Simulation summary

- KB2NbO6 [R-3]: DFT-r2SCAN (remark: without LO-TO splitting) highest zone-center phonon 1224 cm⁻¹